Calculated properties

With HSEsol, we obtain for AgNaTe [F-43m] a cell volume V of 315.8 Å³ and a number of formula units Z of 4.